DFT results

According to DFT (r2SCAN), rhombohedral RbHf7Zr2N10 [R-3m, rhombohedral] has a unit-cell volume (hexagonal axes) of 751.2 Å³ and a number of formula units Z of 3.
According to DFT (r2SCAN), kotulskite (PdTe) has a unit-cell volume (Z = 2) of 87.04 Å³ and a volume per atom of 21.76 Å³.